Calculated properties

Compound; Symmetry; System; Theory; Remark; Result
Zn2SnGeAs4; I-4; Zn on Ge's site; r²SCAN, against HSE06's band edges; -; defect's deepest level, from the nearer band edge 0.33 eV
AgBSe₂; I-42d; Be_B center; a hydrogen-like model (on r²SCAN's band mass); a hydrogen-like estimate; "defect's deepest level, from the nearer band edge 0.06 eV; defect's acceptor level, above the valence-band top 0.06 eV"
ordered InSb₀.₂₅As₀.₇₅; P-43m; Hᵢ center; a hydrogen-like model (on r²SCAN+rVV10's band mass); a hydrogen-like estimate; "defect's deepest level, from the nearer band edge 0.00 eV; defect's donor level, below the conduction-band bottom 0.00 eV"